First-principles data

Ba3Ag3Sn8 (C2/m) by DFT (r2SCAN) → formation energy relative to the convex hull 88 meV per atom, E_coh 3.29 eV atom⁻¹, density of states at the Fermi level 0.31 per eV per atom, band-structure Sommerfeld coefficient γ_band 10.4 mJ/(mol K²), volumetric mass density 6.96 g/cm³, DFT+SOC formation energy -0.380 eV atom⁻¹
La₂Am (R-3m) by DFT (r2SCAN) → formation energy relative to the convex hull 23 meV per atom, E_coh 3.41 eV atom⁻¹, density of states at the Fermi level 0.95 per eV per atom, band-structure Sommerfeld coefficient γ_band 6.75 mJ/(mol K²), volumetric mass density 7.80 g/cm³, DFT+SOC formation energy -0.026 eV atom⁻¹
ordered Hf₀.₅Zr₀.₅C (P4/mmm) by DFT (r2SCAN) → formation energy relative to the convex hull 5 meV per atom, E_coh 7.86 eV atom⁻¹, density of states at the Fermi level 0.12 per eV per atom, band-structure Sommerfeld coefficient γ_band 0.56 mJ/(mol K²), volumetric mass density 9.54 g/cm³, DFT+SOC formation energy -1.040 eV atom⁻¹
La₂Ni₂Pt₅In (P4/mbm) by DFT (r2SCAN) → formation energy relative to the convex hull 10 meV per atom, E_coh 5.63 eV atom⁻¹, density of states at the Fermi level 0.70 per eV per atom, band-structure Sommerfeld coefficient γ_band 16.4 mJ/(mol K²), volumetric mass density 13.82 g/cm³, DFT+SOC formation energy -0.806 eV atom⁻¹
TiPd₈Zn₂ (C2/m) by DFT (r2SCAN) → formation energy relative to the convex hull 52 meV per atom, E_coh 4.14 eV atom⁻¹, density of states at the Fermi level 0.56 per eV per atom, band-structure Sommerfeld coefficient γ_band 14.5 mJ/(mol K²), volumetric mass density 10.64 g/cm³
Sc₃Cu₄Si₄ (Immm) by DFT (r2SCAN) → formation energy relative to the convex hull 70 meV per atom, E_coh 4.79 eV atom⁻¹, density of states at the Fermi level 0.39 per eV per atom, band-structure Sommerfeld coefficient γ_band 10.1 mJ/(mol K²), volumetric mass density 4.90 g/cm³
Sc₈PTe₄Se₃ (R-3m) by DFT (r2SCAN) → formation energy relative to the convex hull 36 meV per atom, E_coh 4.84 eV atom⁻¹, density of states at the Fermi level 0.51 per eV per atom, band-structure Sommerfeld coefficient γ_band 19.2 mJ/(mol K²), volumetric mass density 5.21 g/cm³, DFT+SOC formation energy -1.571 eV atom⁻¹
Ta₂Ni₂Ga (Cmmm) by DFT (r2SCAN) → formation energy relative to the convex hull 83 meV per atom, E_coh 5.89 eV atom⁻¹, density of states at the Fermi level 0.57 per eV per atom, band-structure Sommerfeld coefficient γ_band 6.70 mJ/(mol K²), volumetric mass density 12.95 g/cm³, DFT+SOC formation energy -0.277 eV atom⁻¹
Li₂CaSi (Pmmn) by DFT (r2SCAN) → formation energy relative to the convex hull 0.0 meV per atom, E_coh 2.86 eV atom⁻¹, density of states at the Fermi level 0.11 per eV per atom, band-structure Sommerfeld coefficient γ_band 1.04 mJ/(mol K²), volumetric mass density 1.64 g/cm³
BaMg₂Pd₂Ga₂ (R-3m) by DFT (r2SCAN) → formation energy relative to the convex hull 105 meV per atom, E_coh 3.31 eV atom⁻¹, density of states at the Fermi level 0.55 per eV per atom, band-structure Sommerfeld coefficient γ_band 9.17 mJ/(mol K²), volumetric mass density 5.90 g/cm³
TiCu4Zn3 (P4/mmm) by DFT (r2SCAN) → formation energy relative to the convex hull 52 meV per atom, E_coh 3.18 eV atom⁻¹, density of states at the Fermi level 0.39 per eV per atom, band-structure Sommerfeld coefficient γ_band 7.28 mJ/(mol K²), volumetric mass density 8.04 g/cm³
Ti₃RuRh₂ (P4/mmm) by DFT (r2SCAN) → formation energy relative to the convex hull 26 meV per atom, E_coh 6.00 eV atom⁻¹, density of states at the Fermi level 0.92 per eV per atom, band-structure Sommerfeld coefficient γ_band 13.02 mJ/(mol K²), volumetric mass density 8.53 g/cm³